We ran r2SCAN on Sr5P3O12F (P63/m, #176) and found that its high-frequency relative permittivity is 2.69, its ionic permittivity is 6.51, its refractive index is 1.64, its Δn is 0.004, its normal-incidence reflectance below the band gap is 0.059 and its α_el is 25.7 Å³ per formula unit. Measurements on it find a refractive index of 1.63 (hexagonal, single crystal, average index).